Computed values

Q: What does r2SCAN+rVV10 give for EuYAgTe3 (space group Cmcm)?
A: The magnetization M is 1.17 Bohr magnetons per atom.

Task: estimate the DFT-LDA result for PbFeO(BO3) (space group Pnma) (remark: in its own antiferromagnetic order).
Answer: magnetization M 0.00 Bohr magnetons per atom

Q: What does DFT (r2SCAN) give for CoPt4 (space group I4/mmm) (antiferromagnetic order between adjacent (001) planes)?
A: The magnetization M is 0.00 Bohr magnetons per atom.

Task: estimate the DFT (r2SCAN) result for Ag2ZnSiS4 (space group Pmn21).
Answer: magnetization M 0.00 Bohr magnetons per atom

Task: estimate the DFT (r2SCAN) result for double perovskite Ba2InNbO6.
Answer: magnetization M 0.00 Bohr magnetons per atom

Q: What does r2SCAN+U give for Zr9VO20 (space group P1)?
A: The magnetization M is 0.03 Bohr magnetons per atom.

Task: estimate the DFT (r2SCAN) result for SrNiIrSn2 (space group I-4m2).
Answer: magnetization M 0.00 Bohr magnetons per atom

Task: estimate the r2SCAN+U result for SnV6O12 (space group R-3) (remark: the magnetic order is undecided).
Answer: magnetization M 0.53 Bohr magnetons per atom

Task: estimate the r2SCAN0 result for SrY2F8 (space group C2/m).
Answer: magnetization M 0.00 Bohr magnetons per atom

Q: What does DFT (r2SCAN) give for Ca6AgIn2 (space group P42/mnm)?
A: The magnetization M is 0.00 Bohr magnetons per atom.

Task: estimate the MVS result for TiVGe(0 0 1) surface (space group P4/nmm) (film 21.0 angstroms in thickness).
Answer: magnetization M 0.17 Bohr magnetons per atom

Task: estimate the r2SCAN+rVV10 result for Fr2CoCrS4 (space group Fddd).
Answer: magnetization M 0.12 Bohr magnetons per atom